formula & space group & system & theory & result \\
\hline
TcNi & I4$_{1}$/amd & (001) facet, spin-restricted & r2SCAN meta-GGA & work function 4.6 eV \\
Ti$_{2}$GeSi$_{3}$ & C222$_{1}$ & - & r2SCAN meta-GGA & thermal expansion at 300 K (a) 10.1 ppm/K; thermal expansion at 300 K (b) 12.2 ppm/K; thermal expansion at 300 K (c) 8.9 ppm/K \\